Computed values

As₂MnO₇Sr [P-1, #2] by PBE+U => conventional cell volume 302.7 Å³, number of atoms in the cell 22, volume per atom 13.76 Å³
F₅TiTl [Pnma, #62] by r2SCAN+rVV10 => conventional cell volume 440.4 Å³, number of atoms in the cell 28
BaCdCu₂Zn [F222, #22] by PBEsol => conventional cell volume 416.7 Å³, number of formula units Z 4, volume per atom 20.83 Å³
Li₃Pb [Fm-3m, #225] by r2SCAN => conventional cell volume (16 atoms) 296.0 Å³
Ba₂SiTe₄ [P2₁/m, #11] by PBEsol => conventional cell volume 502.1 Å³, number of atoms in the cell 14, volume per atom 35.87 Å³
ordered MgS₀.₅Te₀.₅ [R3m, #160] by r2SCAN => conventional cell volume (hexagonal axes, 24 atoms) 669.0 Å³
C₁₀H₇Br₅O₂ [Cc, #9] by r2SCAN+rVV10 => conventional cell volume 1328 Å³, number of formula units Z 4
CoNiSi₄ [R-3m, #166] by MACE-MPA-0 (machine-learned potential) => conventional cell volume (hexagonal axes, Z = 6) 474.7 Å³
RhSn [P213] by PBEsol => conventional cell volume 135.0 Å³, number of atoms in the cell 8
Hg3Bi2S2Cl8 [C2/m] by MACE-MPA-0+D3(BJ) (machine-learned potential) => conventional cell volume (Z = 2) 803.0 Å³
ordered PbTi₀.₅Hf₀.₅O₃ [P4/mmm, #123] by SevenNet-l3i5 (machine-learned potential) => conventional cell volume (10 atoms) 134.2 Å³
rock-salt AgBr by PET-OMat-S+D3(BJ) (machine-learned potential) => conventional cell volume (8 atoms) 188.0 Å³, volume per atom 23.50 Å³
ZnCdC2O6 [R-3] by PBEsol => conventional cell volume (hexagonal axes) 308.7 Å³, number of atoms in the cell 30, volume per atom 10.29 Å³
BaF₆Pd [Fm-3m, #225] by SevenNet-l3i5 (machine-learned potential) => conventional cell volume 743.5 Å³, number of formula units Z 4, volume per atom 23.23 Å³
CuInTe₂ [I-42d, #122] by optB86b-vdW => conventional cell volume (16 atoms) 488.8 Å³
KNaO₆Ru₂ [P4/mmm, #123] by r2SCAN => conventional cell volume 114.2 Å³, number of formula units Z 1